{"compound": "Pb4RbCs3", "space_group": "Pmn21, no. 31", "method": "an optimally tuned hybrid (PBE-based, with a spin-orbit correction)", "calculated Eg^dir − Eg (optimally tuned hybrid) [eV]": 0.17}
{"compound": "SnWO4 (tin(II) tungstate)", "space_group": "Cc, no. 9", "method": "r²SCAN", "clamped-ion permittivity ε∞ computed with the r2SCAN functional": 5.96}
{"compound": "Cu2AgPt", "space_group": "I-4m2, no. 119", "method": "GGA-PBEsol", "electronic density of states near the Fermi level (within about 0.2 eV) [states/eV per atom]": 0.352, "mean Fermi speed [10⁵ m/s]": 7.433, "G_VRH [GPa]": 37.62, "Hill Young's modulus EH [GPa]": 105.5, "stiffness matrix element C11 [GPa]": 196.1, "stiffness matrix element C12 [GPa]": 178.4}
{"compound": "Be2EuLi2Ge2", "space_group": "R-3m, no. 166", "method": "r2SCAN+rVV10, Reuss's bound at 300 K", "BR (300 K, r2SCAN) [GPa]": 50.2}
{"compound": "NiCr2SiO6", "space_group": "P-1", "method": "r2SCAN+U", "formation energy per atom [eV/atom]": -2.31}
{"compound": "Sr2VO4(OH)", "space_group": "P21/c", "method": "r²SCAN", "crystallographic density Dx [g cm⁻³]": 4.05, "energy of cohesion [eV/atom]": 5.57}
{"compound": "cubic FeVSb", "system": "4 GPa", "method": "r²SCAN", "volume [Å³/atom]": 15.5}
{"compound": "(010)-oriented Mo2WTa2 surface", "space_group": "Cm, no. 8", "system": "4.5-Å-thick slab", "method": "GGA-PBE", "work function [eV]": 4.53}